First-principles data

| formula | symmetry | functional | result |
|---|---|---|---|
| copper mercury aluminum selenide CuHg₂AlSe₄ | No. 82 | r2SCAN | bulk modulus B 59 GPa |
| lithium scandium gallium nitride Li₆ScGaN₄ | No. 199 | r2SCAN | density 3.02 g cm⁻³; E_hull (compound itself excluded from the hull) 2 meV atom⁻¹; cohesive energy 3.82 eV/atom |
| molybdenum cobalt germanide MoCoGe | No. 62 | r2SCAN | germanium 4p occupation number per atom 3.0; mean energy of the filled germanium 4p states measured from the Fermi level -4.39 eV |
| La₈P₃OS₄ | No. 166 | r2SCAN+rVV10 | CIELAB lightness L* 44; CIE 1976 a* coordinate -10; b* (CIELAB color) -20; C* (CIELAB color) 22 |